First-principles data

HSE gives the (11-20) surface of PtAg2Cu3 (R3m) (5.4 Å film) (remark: doubtful: it includes the strain energy of another functional's geometry) a surface energy per unit area of 1.31 J/m².
r²SCAN gives the (101) facet of MoSi2-type Zr2Pd (I4/mmm, No. 139) (terminated by a half layer of Pd over Zr) a surface energy per unit area of 1.95 J/m².
r²SCAN predicts that the (11-20) surface of hexagonal ZrO (P-62m) has a surface energy per unit area of 1.77 J/m².
PET-OMAD-S (machine-learned potential) gives the (001) facet of CaRhBi (Pnma, No. 62) (15.9 Å thick) a surface energy per unit area of 0.91 J/m².
r2SCAN+rVV10 gives the (101) surface of (XeF2)8(PF5)(IF5)7 (I4) a surface energy per unit area of 0.17 J/m².
r²SCAN predicts that the (10-14) facet of YHfN2 (R-3m, No. 166) has a surface energy per unit area of 1.41 J/m².
r²SCAN gives the (023) facet of orthorhombic BaNb2O6 (C2221, No. 20) a surface energy per unit area of 0.96 J/m².
r2SCAN+rVV10 gives the (112) surface of K2InGaSn4 (Cc) (remark: may be polar) a surface energy per unit area of 0.62 J/m².
r2SCAN+rVV10 predicts that the (101) facet of chalcopyrite CuAlTe2 has a surface energy per unit area of 0.56 J/m².
r²SCAN predicts that the (13-3) facet of Zn3Se2S (Cc, No. 9) has a surface energy per unit area of 0.46 J/m².
r²SCAN predicts that the (001) facet of CoSb2 (P21212, No. 18) (NSP calculation) has a surface energy per unit area of 1.16 J/m².
r²SCAN predicts that the (0001) facet of Re3Pt4 (P63/m, No. 176) has a surface energy per unit area of 2.26 J/m².
r2SCAN+rVV10 gives the (0001) facet of Hf2Be3Bi (R-3m, No. 166) a surface energy per unit area of 0.25 J/m².
r²SCAN predicts that the (110) facet of LaScF6 (Fm-3m, No. 225) (terminated by 2 F over LaScF2) has a surface energy per unit area of 1.06 J/m².
rigid-ion Morse (force field) predicts that the (001) surface of K2NiF4-type Ca2SiO4 (I4/mmm) (17.4 Å film) has a surface energy per unit area of 0.98 J/m².
r2SCAN+rVV10 predicts that the (001) facet of Cu3SnTe4 (I-42m, No. 121) has a surface energy per unit area of 0.63 J/m².
r²SCAN predicts that the (10-12) facet of BaCa7Mn15BeP16 (P3m1, No. 156) has a surface energy per unit area of 1.07 J/m².
MS-PBEl gives the (11-20) facet of CaHgBr2 (R-3m, No. 166) (18.7 Å thick) (remark: doubtful: it includes the strain energy of another functional's geometry) a surface energy per unit area of 0.23 J/m².
r²SCAN predicts that the (10-10) facet of Y2Fe3Si (P63/mmc, No. 194) (8.8 Å thick) (remark: doubtful) has a surface energy per unit area of 1.35 J/m².
r²SCAN predicts that the (101) facet of La2MoO6 (I-42m, No. 121) (terminated by La over O) has a surface energy per unit area of 0.62 J/m².
r²SCAN predicts that the (100) facet of Na3LaO3 (Pm-3m, No. 221) has a surface energy per unit area of 0.51 J/m².
r²SCAN predicts that the (10-13) facet of TaCrB4 (P6/mmm, No. 191) has a surface energy per unit area of 2.44 J/m².
GGA-PBEsol gives the (110) facet of Rh2NiGe (Fm-3m, No. 225) (4.2 Å thick) a surface energy per unit area of 1.89 J/m².
r²SCAN gives the (010) surface of BiVO4 (Pbcn) (17.8 Å film) a surface energy per unit area of 0.34 J/m².
r2SCAN+U gives the (110) facet of double perovskite Ba2MnMoO6 (Fm-3m, No. 225) (terminated by 2 O over Ba2MnMoO2) a surface energy per unit area of 0.94 J/m².
r²SCAN predicts that the (20-21) facet of HfNiAl (P-62m, No. 189) (NSP calculation) has a surface energy per unit area of 2.24 J/m².
HSE predicts that the (010) facet of ordered Sc0.5Ga0.5N (Cm, No. 8) (8.4 Å thick) has a surface energy per unit area of 1.44 J/m².
r²SCAN predicts that the (101) facet of Ba3Sc2O6 (I4/mmm, No. 139) (terminated by ScO over O) has a surface energy per unit area of 0.80 J/m².
r²SCAN gives the (10-1) facet of KSH (P21/m, No. 11) a surface energy per unit area of 0.20 J/m².
r²SCAN gives the (101) facet of D022 TiAl3 (terminated by a half layer of Al over Al and Ti) a surface energy per unit area of 1.88 J/m².
r2SCAN+rVV10 gives the (010) facet of NiCu2Sn4 (C2/m, No. 12) (6.2 Å thick) a surface energy per unit area of 1.13 J/m².
r²SCAN gives the (010) facet of DyMnB4 (Pbam, No. 55) (terminated by 2 B over Dy) a surface energy per unit area of 2.92 J/m².